Crystal & Space group & Functional & Real relative permittivity (n² − k²) at 633 nm & ε$_{2}$ at 633 nm \\
\hline
ZnIrNi & C2/m, monoclinic & DFT (r2SCAN) & -9.4 & 25 \\
Pt$_{8}$SiB$_{2}$ & C2/m, monoclinic & DFT (r2SCAN) & -1.9 & 21 \\